Task: estimate the AMSET without the carriers' screening of phonons (r²SCAN's bands fitted to HSE06's, with spin-orbit coupling) result for chalcopyrite MgSnAs₂.
Answer: n-type carrier mobility at 600 K computed with AMSET 598 cm²/(V s), AMSET-predicted Seebeck coefficient α at 600 K for 10¹⁹ cm⁻³ electron doping -129 μV/K, second-best-axis μn at 600 K computed with AMSET 573 cm²/(V s), Fröhlich scattering rate for electrons in the pristine material at 600 K 23.3 per ps, relative contribution of polar optical phonons to electron scattering in the pure crystal at 600 K 95 % and n-type power factor anisotropy at 600 K (AMSET, best-axis peak over worst-axis value at the same doping) 1.1

Q: What does AMSET without the carriers' screening of phonons (r²SCAN's bands fitted to HSE06's, with spin-orbit coupling) give for Ag₂MgSiSe₄ [I-42m]?
A: The n-type carrier mobility at 600 K computed with AMSET is 107 cm²/(V s), the maximum n-type power factor at 600 K (AMSET) is 4.5 μW/(cm K²), the AMSET-predicted Seebeck coefficient α at 600 K for 10¹⁹ cm⁻³ electron doping is -184 μV/K, the maximum figure of merit zT under electron doping at 600 K using an assumed lattice thermal conductivity is 0.23, the second-best-axis μn at 600 K computed with AMSET is 108 cm²/(V s) and the Fröhlich scattering rate for electrons in the pristine material at 600 K is 77.4 per ps.